DFT results

We ran DFT (r2SCAN) on the Ta-Ni-Rh-Pt compound TaNiRhPt in I-4m2 and found that its average imaginary part of the interband relative permittivity (800–2500 nm) is 32.

We ran DFT (r2SCAN) on Sc3RuSi3 (scandium ruthenium silicide) in Pnma and found that its average imaginary part of the interband relative permittivity (800–2500 nm) is 33.

We ran DFT (r2SCAN) on ScMnFeC2 (scandium manganese iron carbide) in I-4m2 and found that its average imaginary part of the interband relative permittivity (800–2500 nm) is 31.

When the Zr-Nb-Zn compound Zr5NbZn4 in P4/mmm is calculated with DFT (r2SCAN), the average imaginary part of the interband relative permittivity (800–2500 nm) is 35.

When the Gd-Ag-Al compound Gd3Ag2Al7 in R-3m is calculated with DFT (r2SCAN), the average imaginary part of the interband relative permittivity (800–2500 nm) is 32.

We ran DFT (r2SCAN) on CaRu4B4 (calcium ruthenium boride) in P4_2/n and found that its average imaginary part of the interband relative permittivity (800–2500 nm) is 27.

We ran DFT (r2SCAN) on Y2HfAl9 in P4/mmm and found that its average imaginary part of the interband relative permittivity (800–2500 nm) is 27.

We ran DFT (r2SCAN) on MoPdP2 (molybdenum palladium phosphide) in P6_3/mmc and found that its average imaginary part of the interband relative permittivity (800–2500 nm) is 24.

When LaAgAl2Si (lanthanum silver aluminum silicide) in I4mm is calculated with DFT (r2SCAN), the average imaginary part of the interband relative permittivity (800–2500 nm) is 38.

When the Hf-Rh-In compound HfRh6In5 in Cmmm is calculated with DFT (r2SCAN), the average imaginary part of the interband relative permittivity (800–2500 nm) is 24.

When TiNiB3 (titanium nickel boride) in Cmcm is calculated with DFT (r2SCAN), the average imaginary part of the interband relative permittivity (800–2500 nm) is 27.

When the Zr-Zn-Al compound Zr2ZnAl in Cmmm is calculated with DFT (r2SCAN), the average imaginary part of the interband relative permittivity (800–2500 nm) is 35.

When the Zr-Ti-Ru compound ZrTi5Ru6 in Immm is calculated with DFT (r2SCAN), the average imaginary part of the interband relative permittivity (800–2500 nm) is 19.

When SrRuP in P4/nmm is calculated with r²SCAN+rVV10, the average imaginary part of the interband relative permittivity (800–2500 nm) is 18.

When the Sc-Pd-Sn compound ScPdSn in P-62c is calculated with DFT (r2SCAN), the average imaginary part of the interband relative permittivity (800–2500 nm) is 27.

When the Hf-Zr-Ni compound Hf2ZrNi9 in P4/mmm is calculated with DFT (r2SCAN), the average imaginary part of the interband relative permittivity (800–2500 nm) is 18.

When Zr2RuSi2 (zirconium ruthenium silicide) in C2/m is calculated with DFT (r2SCAN), the average imaginary part of the interband relative permittivity (800–2500 nm) is 32.

When the W-Ru-Ir compound W2RuIr in Pmma is calculated with DFT (r2SCAN), the average imaginary part of the interband relative permittivity (800–2500 nm) is 22.

We ran r²SCAN+rVV10 on Y4PtTe3 (yttrium platinum telluride) in Cmmm and found that its average imaginary part of the interband relative permittivity (800–2500 nm) is 15.

When Zr2TiTe6 (zirconium titanium telluride) in C2/m is calculated with r²SCAN+rVV10, the average imaginary part of the interband relative permittivity (800–2500 nm) is 18.

When ScFeBC in P4/nmm is calculated with DFT (r2SCAN), the average imaginary part of the interband relative permittivity (800–2500 nm) is 25.

We ran DFT (r2SCAN) on MgRuSn4 in I4/mcm and found that its average imaginary part of the interband relative permittivity (800–2500 nm) is 26.

We ran DFT (r2SCAN) on La4Pt3Ag in Pmm2 and found that its average imaginary part of the interband relative permittivity (800–2500 nm) is 21.

When the Nb-Fe-Al compound NbFe4Al3 in P4/mmm is calculated with DFT (r2SCAN), the average imaginary part of the interband relative permittivity (800–2500 nm) is 26.

When praseodymium hexaboride (PrB6) in Pm-3m is calculated with DFT (r2SCAN), the average imaginary part of the interband relative permittivity (800–2500 nm) is 1.8.

We ran DFT (r2SCAN) on Sc2Zr2Rh3 in R-3m and found that its average imaginary part of the interband relative permittivity (800–2500 nm) is 25.

When Ba2AlSn2 in C2/m is calculated with DFT (r2SCAN), the average imaginary part of the interband relative permittivity (800–2500 nm) is 13.

We ran DFT (r2SCAN) on the Sr-Pd-In compound Sr5Pd2In in I4/mcm and found that its average imaginary part of the interband relative permittivity (800–2500 nm) is 29.

When the Pa-Pt-Zn compound PaPt2Zn in R-3m is calculated with DFT (r2SCAN), the average imaginary part of the interband relative permittivity (800–2500 nm) is 34.

We ran DFT (r2SCAN) on the La-Rh-Bi compound LaRhBi in P-62m and found that its average imaginary part of the interband relative permittivity (800–2500 nm) is 22.

We ran DFT (r2SCAN) on Ca3Ir2As4 in C2/m and found that its average imaginary part of the interband relative permittivity (800–2500 nm) is 24.

We ran DFT (r2SCAN) on the Ir-Cu-Al compound IrCu2Al4 in Cmmm and found that its average imaginary part of the interband relative permittivity (800–2500 nm) is 15.